Simulation summary

r2SCAN with HSE06 band edges run on AgInS4Zn2 (space group I-42m, no. 121), Co on the Zn site (Co_Zn), growth conditions giving the lowest defect formation energy (remark: further charges may be stable) finished: formation energy at the VBM for charge state 0 = 0.03 eV, formation energy at the VBM for charge state -1 = 2.33 eV